First-principles data

## Mg-Ti-Ni-Sn compound MgTiNi2Sn2 in R3m, rhombohedral
r2SCAN meta-GGA results
E_hull: 64 meV per atom
cohesive energy (E_coh): 4.07 eV atom⁻¹
density of states at the Fermi energy: 0.68 per eV per atom
unrenormalised electronic heat capacity coefficient: 9.66 mJ/(mol K²)
density: 6.58 g/cc
formation energy E_f calculated with spin–orbit coupling (SOC): -0.363 eV atom⁻¹

## scandium zirconium antimonide (Sc5Zr5Sb6) in Amm2, orthorhombic
r2SCAN meta-GGA results
E_hull: 0.0 meV per atom
cohesive energy (E_coh): 4.90 eV atom⁻¹
density of states at the Fermi energy: 0.50 per eV per atom
unrenormalised electronic heat capacity coefficient: 18.9 mJ/(mol K²)
density: 6.42 g/cc
formation energy E_f calculated with spin–orbit coupling (SOC): -0.904 eV atom⁻¹

## Ni-Pd-Bi compound Ni2PdBi4 in C2/m, monoclinic
r2SCAN meta-GGA results
E_hull: 18 meV per atom
cohesive energy (E_coh): 3.29 eV atom⁻¹
density of states at the Fermi energy: 0.44 per eV per atom
unrenormalised electronic heat capacity coefficient: 7.21 mJ/(mol K²)
density: 10.97 g/cc
formation energy E_f calculated with spin–orbit coupling (SOC): -0.016 eV atom⁻¹

## potassium nickel oxide (K2NiO2) in I4/mmm, tetragonal
r2SCAN+U results
phonon entropy Sph(50 K): 16.0 J/(mol K)
phonon entropy Sph(100 K): 54.0 J/(mol K)
phonon entropy Sph(200 K): 115.0 J/(mol K)
phonon entropy Sph(298 K): 156.5 J/(mol K)
phonon entropy Sph(600 K): 236.5 J/(mol K)
phonon entropy Sph(1000 K): 298.5 J/(mol K)

## Hf2NiSi in P21/m
r2SCAN meta-GGA results
E_hull: 52 meV per atom
cohesive energy (E_coh): 6.22 eV atom⁻¹
density of states at the Fermi energy: 0.62 per eV per atom
unrenormalised electronic heat capacity coefficient: 5.88 mJ/(mol K²)
density: 10.95 g/cc
formation energy E_f calculated with spin–orbit coupling (SOC): -0.714 eV atom⁻¹

## niobium nickel silicide (Nb9Ni4Si) in I4/mcm, tetragonal
r2SCAN meta-GGA results
E_hull: 29 meV per atom
cohesive energy (E_coh): 6.06 eV atom⁻¹
density of states at the Fermi energy: 0.93 per eV per atom
unrenormalised electronic heat capacity coefficient: 30.8 mJ/(mol K²)
density: 8.48 g/cc

## Zr5Pb3Sn in P63/mcm
r2SCAN meta-GGA results
E_hull: 0.0 meV per atom
cohesive energy (E_coh): 4.92 eV atom⁻¹
density of states at the Fermi energy: 0.49 per eV per atom
unrenormalised electronic heat capacity coefficient: 10.44 mJ/(mol K²)
density: 9.57 g/cc
formation energy E_f calculated with spin–orbit coupling (SOC): -0.467 eV atom⁻¹

## Zr-Ag-Au compound Zr2AgAu in P4mm, tetragonal
r2SCAN meta-GGA results
E_hull: 0.0 meV per atom
cohesive energy (E_coh): 4.79 eV atom⁻¹
density of states at the Fermi energy: 0.52 per eV per atom
unrenormalised electronic heat capacity coefficient: 4.88 mJ/(mol K²)
density: 10.15 g/cc
formation energy E_f calculated with spin–orbit coupling (SOC): -0.381 eV atom⁻¹

## Ti-Nb-Mo compound TiNb14Mo in Cmmm, orthorhombic
r2SCAN meta-GGA results
E_hull: 11 meV per atom
cohesive energy (E_coh): 6.28 eV atom⁻¹
density of states at the Fermi energy: 1.29 per eV per atom
unrenormalised electronic heat capacity coefficient: 48.6 mJ/(mol K²)
density: 8.43 g/cc

## zirconium aluminum silicide (ZrAlSi) in Cmcm, orthorhombic
r2SCAN meta-GGA results
E_hull: 56 meV per atom
cohesive energy (E_coh): 5.26 eV atom⁻¹
density of states at the Fermi energy: 0.46 per eV per atom
unrenormalised electronic heat capacity coefficient: 3.24 mJ/(mol K²)
density: 4.79 g/cc

## Sc2RuPt in P4/mmm
r2SCAN meta-GGA results
E_hull: 0.0 meV per atom
cohesive energy (E_coh): 6.05 eV atom⁻¹
density of states at the Fermi energy: 0.27 per eV per atom
unrenormalised electronic heat capacity coefficient: 2.60 mJ/(mol K²)
density: 9.50 g/cc
formation energy E_f calculated with spin–orbit coupling (SOC): -1.026 eV atom⁻¹

## glassy Al0.65Si0.35O1.218N0.305
r2SCAN+rVV10 results
remark: a learned potential made the glass
phonon entropy at 300 K: 1.52 k_B per atom
phonon zero-point energy: 97.3 meV per atom